First-principles data

Compound & Space group & Theory & Result \\
\hline
CoIrNi2Si4 & P2_1/m, #11 & PET-OMat-S (machine-learned potential) & cell volume V (Z = 2) 204.3 Å³ \\
Ni2FeOsO6 & R3, #146 & r2SCAN+U & cell volume V (hexagonal axes, Z = 3) 306.6 Å³ \\